ScTi₃Zn₄ [Im3̄m] by PBEsol -> magnetic moment 0.00 μB/formula unit
Sr3GeO [Pnma] by r2SCAN+rVV10 -> total magnetic moment per formula unit 0.00 μB
RuNiCoGa [F-43m] by r2SCAN+rVV10 (remark: another spin order may be lower) -> magnetic moment 2.80 μB per formula unit
Bi₂NiRuO₈ [Cmmm] by r2SCAN+U -> net moment 0.00 μB per formula unit